Computed values

Rb2GeS3 (space group C2/m), (20-1) surface, ending in Rb over S, from the bulk band edges / r2SCAN+rVV10 / surface ionization energy: 4.66 eV
Al5Cu2Ce (space group No. 71) / DFT-r2SCAN / average QTAIM atomic volume of Ce: 22.0 Å3 / average QTAIM atomic volume of Cu: 26.2 Å3 / average QTAIM atomic volume of Al: 12.7 Å3
Fr5AuPoO2 (space group P4/mmm) / r2SCAN+rVV10 / cell volume per atom: 40.6 Å^3/atom
Ag3Sc2Y3 (space group No. 71) / DFT-r2SCAN / C44: 24.5 GPa / C55: 31.9 GPa / C66: 37.9 GPa
Nb3Ga/H-terminated diamond(110) metal-semiconductor junction / r2SCAN with HSE06 band edges (remark: this method failed its lab check) / barrier height Φ_Bn: 4.82 eV / barrier height Φ_Bp: 0.47 eV
Pt(100)/Cu2CdSnS4(001) junction / r2SCAN+rVV10 (remark: this method failed a lab check: work of separation) / work of separation: 1.86 J m-2
Cd3Hg3SeTe5 (space group Pmm2) / r2SCAN+D4 (remark: doubtful: the gap is so narrow that the bands may be inverted) / average electron effective mass: 0.02 mₑ
Zn2Ca2Sr (1 0 0) (space group No. 65), 8.8 Å film / r2SCAN+SOC (remark: doubtful) / N(E) within ~0.2 eV of E_F: 0.868 states/eV per atom
Ba3S2Se (space group No. 164) / TASK / average electron effective mass: 0.46 mₑ
MnPd7 (space group Fm-3m) / DFT-r2SCAN / calculated density: 11.13 g/cc / ΔE vs. competing phases: -1 meV per atom / crystal binding energy relative to isolated atoms: 4.19 eV/atom / DOS at the Fermi level: 1.10 per eV per atom
ScYRb2S4 (11-20) (space group No. 164), 9.8 Å film / DFT (LDA) (remark: doubtful: it includes the strain energy of another functional's geometry) / specific surface energy: 0.69 J m-2
K2O2 (space group No. 64), at 300 K / DFT-r2SCAN / lattice thermal conductivity (k_L): 3.2 W/(m K) / isotopically pure lattice thermal conductivity: 3.2 W/(m K) / phonon thermal conductivity κ_ph in grains of size 100 nm: 2.4 W/(m K) / thermal diffusivity of the lattice: 1.6 mm²/s / heat capacity at constant volume (C_v): 1.94 MJ/(m³ K) / mode-heat-capacity-weighted average anharmonic linewidth as a percentage of frequency: 6.8
Sn2ScCsF8 (space group No. 2) / DFT-r2SCAN / energy above the convex hull: 46 meV per atom / crystal binding energy relative to isolated atoms: 4.64 eV/atom / calculated density: 4.08 g/cc / SOC-corrected formation energy: -3.109 eV/atom
4H-SiC, C–H defect pair (C(Si)–H(i)) / DFT-HSE06 / magnetic moment (q = +1): 0 Bohr magnetons / magnetic moment (q = 0): 1 Bohr magnetons / magnetic moment (q = -1): 0 Bohr magnetons
Fe4ScP2 (space group No. 136) / DFT-r2SCAN / saturation magnetization: 1.27 T / spin polarisation at the Fermi level: -44 %
Sr4GeN4 (0 1 1) (space group No. 15) / DFT-r2SCAN (remark: perhaps lowered by a distortion) / specific surface energy: 0.72 J m-2